Calculated properties

| Crystal | Space group | Method | Result |
|---|---|---|---|
| Ba₂Ti₇O₁₆ | R3̄ | r2SCAN meta-GGA | Ti–O nearest-neighbor distance 1.92 angstrom; Ba–O nearest-neighbor distance 2.60 angstrom |
| LaIrIn4Ga | P4/mmm | r2SCAN meta-GGA | Ir–In nearest-neighbor distance 2.76 angstrom; In–Ga nearest-neighbor distance 3.28 angstrom; La–In nearest-neighbor distance 3.28 angstrom |
| La₂Ni₃AuSi₄ | P4̄m2 | r2SCAN meta-GGA | Ni–Si nearest-neighbor distance 2.36 angstrom; Au–Si nearest-neighbor distance 2.49 angstrom; La–Si nearest-neighbor distance 3.14 angstrom |
| Hg₃TaSe₂F₆ | C2/m | r²SCAN+rVV10 | Ta–F nearest-neighbor distance 1.91 angstrom; Hg–Se nearest-neighbor distance 2.48 angstrom |
| Hf₂Fe₂Co₅ | Fmmm | r2SCAN meta-GGA | dNN(Fe–Fe) 2.31 angstrom; dNN(Co–Co) 2.32 angstrom; Fe–Co nearest-neighbor distance 2.42 angstrom; Hf–Co nearest-neighbor distance 2.69 angstrom |
| Sr₂IrPt₃Si₄ | P4̄m2 | r2SCAN meta-GGA | Pt–Si nearest-neighbor distance 2.45 angstrom; Ir–Si nearest-neighbor distance 2.48 angstrom; Sr–Pt nearest-neighbor distance 3.21 angstrom |
| MnCu₃Zn₄ | Pmma | r2SCAN meta-GGA | Cu–Zn nearest-neighbor distance 2.52 angstrom; Mn–Zn nearest-neighbor distance 2.61 angstrom |
| Ru₃Be₁₇ | Im3̄ | r2SCAN meta-GGA | dNN(Be–Be) 2.04 angstrom; Ru–Be nearest-neighbor distance 2.38 angstrom |
| stibioclaudetite (SbAsO₃) | - | r²SCAN+rVV10 | As–O nearest-neighbor distance 1.78 angstrom; Sb–O nearest-neighbor distance 1.99 angstrom |
| BaSrAsI | R3m | r²SCAN+rVV10 | Sr–As nearest-neighbor distance 3.11 angstrom; Ba–As nearest-neighbor distance 3.21 angstrom; Sr–I nearest-neighbor distance 3.54 angstrom |
| Ca₅Si₃F | I4/mcm | r2SCAN meta-GGA | Ca–F nearest-neighbor distance 2.32 angstrom; dNN(Si–Si) 2.39 angstrom; Ca–Si nearest-neighbor distance 3.08 angstrom |
| Mg5TeSe4 | I-4m2 | r²SCAN+rVV10 | Mg–Se nearest-neighbor distance 2.58 angstrom; Mg–Te nearest-neighbor distance 2.75 angstrom |
| SrCrCmZrO₆ | R3m | r²SCAN+U | Cr–O nearest-neighbor distance 1.95 angstrom; Zr–O nearest-neighbor distance 2.01 angstrom; dNN(Cm–O) 2.37 angstrom; Sr–O nearest-neighbor distance 2.74 angstrom |
| Mn₃Pt₁₂Sn | P4/mmm | r2SCAN meta-GGA | Mn–Pt nearest-neighbor distance 2.76 angstrom; dNN(Pt–Pt) 2.76 angstrom; Pt–Sn nearest-neighbor distance 2.79 angstrom |
| CsCeHg₂Br₈ | P1̄ | r²SCAN+rVV10 | Hg–Br nearest-neighbor distance 2.54 angstrom; Ce–Br nearest-neighbor distance 2.88 angstrom; Cs–Br nearest-neighbor distance 3.63 angstrom |
| HgGaPaO₅ | C2/c | r2SCAN meta-GGA | Ga–O nearest-neighbor distance 1.82 angstrom; Hg–O nearest-neighbor distance 2.08 angstrom; Pa–O nearest-neighbor distance 2.09 angstrom |
| Y₂Ni₄AlGe₃ | P4̄m2 | r2SCAN meta-GGA | Ni–Ge nearest-neighbor distance 2.33 angstrom; Ni–Al nearest-neighbor distance 2.39 angstrom; Y–Ge nearest-neighbor distance 3.06 angstrom |
| SrTi2O5 | Cmcm | r2SCAN meta-GGA | Ti–O nearest-neighbor distance 1.89 angstrom; Sr–O nearest-neighbor distance 2.41 angstrom |
| Li2PbGeBr6 | R3 | r²SCAN+rVV10 | Li–Br nearest-neighbor distance 2.60 angstrom; Ge–Br nearest-neighbor distance 2.66 angstrom; Pb–Br nearest-neighbor distance 2.95 angstrom |
| Ca₂RhPd | P4/mmm | r2SCAN meta-GGA | Ca–Rh nearest-neighbor distance 2.96 angstrom; Ca–Pd nearest-neighbor distance 3.01 angstrom |
| Zr₂NiAu₃Al₂ | P3m1 | r2SCAN meta-GGA | Ni–Al nearest-neighbor distance 2.54 angstrom; Au–Al nearest-neighbor distance 2.64 angstrom; Zr–Ni nearest-neighbor distance 2.70 angstrom; Zr–Au nearest-neighbor distance 2.73 angstrom |
| C₁₆H₃₂N₆NiO₁₄ | P1̄ | r²SCAN+rVV10 | H–O nearest-neighbor distance 0.97 angstrom; H–C nearest-neighbor distance 1.08 angstrom; C–O nearest-neighbor distance 1.25 angstrom; dNN(N–N) 1.31 angstrom; N–C nearest-neighbor distance 1.36 angstrom; N–Ni nearest-neighbor distance 2.05 angstrom |
| K₂Pu₂I₂Cl₅ | I4/mmm | r²SCAN+rVV10 | Pu–Cl nearest-neighbor distance 2.74 angstrom; Pu–I nearest-neighbor distance 3.18 angstrom; K–Cl nearest-neighbor distance 3.42 angstrom |
| TiVPd₄ | Pmmm | r2SCAN meta-GGA | V–Pd nearest-neighbor distance 2.70 angstrom; Ti–Pd nearest-neighbor distance 2.71 angstrom |
| Pd₆CuSn₂ | P4₂/mnm | r2SCAN meta-GGA | Pd–Cu nearest-neighbor distance 2.59 angstrom; Pd–Sn nearest-neighbor distance 2.69 angstrom |
| PdTeO₄ | C2/c | r2SCAN meta-GGA | Te–O nearest-neighbor distance 1.87 angstrom; Pd–O nearest-neighbor distance 1.99 angstrom |
| C₁₇H₁₅ClO₃S | P1̄ | r²SCAN+rVV10 | C–H nearest-neighbor distance 1.08 angstrom; C–O nearest-neighbor distance 1.36 angstrom; dNN(C–C) 1.37 angstrom; O–S nearest-neighbor distance 1.44 angstrom; C–Cl nearest-neighbor distance 1.75 angstrom |
| MgCu₄P₂ | R3̄m | r2SCAN meta-GGA | Cu–P nearest-neighbor distance 2.30 angstrom; Mg–P nearest-neighbor distance 2.83 angstrom |
| YbSbO₃ | R3̄ | r2SCAN meta-GGA | Sb–O nearest-neighbor distance 2.03 angstrom; Yb–O nearest-neighbor distance 2.19 angstrom |
| CaNi₃B₂ | P6₄22 | r2SCAN meta-GGA | Ni–B nearest-neighbor distance 2.03 angstrom; Ca–B nearest-neighbor distance 2.74 angstrom |
| Ba₅MgZn₄ | P4/mmm | r2SCAN meta-GGA | Ba–Zn nearest-neighbor distance 3.50 angstrom; Ba–Mg nearest-neighbor distance 3.77 angstrom |
| Ba₂Ag₃ZnGa₄ | P4̄m2 | r2SCAN meta-GGA | Ag–Ga nearest-neighbor distance 2.65 angstrom; Zn–Ga nearest-neighbor distance 2.65 angstrom; Ba–Ag nearest-neighbor distance 3.53 angstrom |